Calculated properties

crystal & symmetry & method & C_abs/V of a small sphere in water (400–700 nm) [μm²/μm³] & C_abs/V of a small sphere in water (700–1350 nm) [μm²/μm³] \\
\hline
Cu3Te2 & P21/m & DFT (r2SCAN) & 9.6 & 14 \\
Nb2Hf2C3 & C2/m & DFT (r2SCAN) & 13 & 5.6 \\
YPtAl3 & I4mm & DFT (r2SCAN) & 16 & 5.7 \\
MnCrB4 & Immm & DFT (r2SCAN) & 13 & 5.8 \\
Sr2ZnPtO6 & I4/m & DFT (r2SCAN) & 8.0 & 12 \\
Ca2Ir2Ga3 & C2/m & DFT (r2SCAN) & 20 & 6.3 \\
ZrNb4S8 & P63/mmc & DFT (r2SCAN) & 9.7 & 3.0 \\
Al3ZnPd2Zr3 & P-62m & DFT (r2SCAN) & 15 & 3.8 \\
Sc2AuAl & P4/mmm & DFT (r2SCAN) & 20 & 5.7 \\
Ga2Cu2Ni5 & C2/m & DFT (r2SCAN) & 20 & 4.3 \\
Ta5GaB2 & I4/mcm & DFT (r2SCAN) & 13 & 5.3 \\
Ag2RuMg8 & Immm & DFT (r2SCAN) & 15 & 4.6 \\
Pt2ScSi3 & C2/m & DFT (r2SCAN) & 11 & 6.9 \\
Y2HfInN & P4/mmm & DFT (r2SCAN) & 15 & 3.8 \\
Sm2MgGe2 & P4/mbm & DFT (r2SCAN) & 11 & 4.5 \\
ReOF3 & P42/mnm & r2SCAN+rVV10 & 17 & 6.8 \\
Al3Zn2Ca & P6/mmm & DFT (r2SCAN) & 11 & 3.9 \\
Sr3Mg4Ga4 & Immm & DFT (r2SCAN) & 15 & 6.9 \\
InTe2 & C2/m & r2SCAN+rVV10 & 11 & 3.0 \\
Pd4AcEu & F-43m & DFT (r2SCAN) & 16 & 4.2 \\
Al3PdY3Si2 & P-62m & DFT (r2SCAN) & 11 & 4.3 \\
Al9Sc2Y & P4/mmm & DFT (r2SCAN) & 9.5 & 5.2 \\
Au2RhMg8 & C2/m & DFT (r2SCAN) & 17 & 3.6 \\
La2Ga3Al2 & Cmcm & DFT (r2SCAN) & 13 & 4.5 \\